First-principles data

Hf2Ti2CN3 [Pmmm] was studied in PBEsol, where its elastic Debye temperature equals 657.3 K. Within r2SCAN+SOC, orthorhombic Sr₂SnTe₃ [Immm] (remark: The undoped crystal's own electrons and holes change the coefficient by 10 μV/K or more up to 10¹⁸ per cm³ at 900 K, and the second set's often at heavier doping and lower temperature too. Those values hang on the gap, and on giving electrons and holes the same relaxation time. r2SCAN usually makes a gap too narrow. HSE06 gives these bands a gap of 1.56 eV) is found to have a undoped conductivity over relaxation time (900 K) of 0.012 ×10¹⁸ per Ω m s. Within r²SCAN, a neutral cesium vacancy (V_Cs) in triclinic CsHIF₇ [P1̄] (Cs-rich conditions) is found to have a formation energy of 6.9 eV. orthorhombic Sr₃SnS₄ [Pmm2] was studied in r2SCAN+rVV10, where its calculated non-polar reference's band gap equals 0.82 eV. cubic YPdCd₄ [F4̄3m] was studied in PBEsol, where its lowest optical phonon at the zone centre (negative if imaginary) equals -29.67 cm⁻¹. K4CrO4 [P-1] was studied in r2SCAN+U, where its electrons per atom (filled shells, K 3p) equals 5.9, its band centre from the valence band top (filled shells, K 3p) equals -14.41 eV, its electrons per atom (filled shells, Cr 3d) equals 4.0, its band centre from the valence band top (filled shells, Cr 3d) equals -3.57 eV, its electrons per atom (filled shells, O 2p) equals 5.1 and its band centre from the valence band top (filled shells, O 2p) equals -3.33 eV. Within r2SCAN+U, ZrTiO4 [P2/c] is found to have a magnetic moment of 0.0 μB per atom. Rb₂PtC₂(101̄0) on Ag₂BaS₂(0001) was studied in r2SCAN+rVV10, where its work of separation equals 0.621 J/m², its shortest distance across equals 2.68 Å and its interface dipole equals -2.62 eV. YPt₃(111) on rhombohedral Ga₂O₃(0001) was studied in r2SCAN+rVV10, where its shortest distance across equals 2.36 Å and its interface dipole equals 0.19 eV. tetragonal KICl₄ [I4/mcm] was studied in r2SCAN+rVV10, where its quadrupole coupling size (I) equals 3048 MHz, its highest NQR line (I) equals 914 MHz, its field gradient Vzz (Cl) equals 23.3 ×10²¹ V/m², its field gradient's asymmetry (Cl) equals 0.01, its quadrupole coupling size (Cl) equals 46.0 MHz and its highest NQR line (Cl) equals 23.0 MHz. rhombohedral BiScSe₃ [R3m] (600 K) was studied in r2SCAN+rVV10, where its lattice thermal conductivity (a) equals 2.1 W/(m K), its lattice thermal conductivity (b) equals 2.1 W/(m K) and its lattice thermal conductivity (c) equals 0.70 W/(m K). tetragonal La₂Mn₃IrSi₄ [P4̄m2] was studied in r²SCAN, where its density equals 6.82 g/cm³, its energy above competing phases equals 8 meV/atom, its cohesive energy equals 5.09 eV/atom and its states at Fermi level equals 0.41 per eV per atom.